When Na in Cu is calculated with DFT (r2SCAN), the SFE change per unit solute content is -2.79 mJ/m² per at.%, the stacking fault energy at zero solute concentration is 51.1 mJ/m² and the solute misfit volume is 7.10 Å3.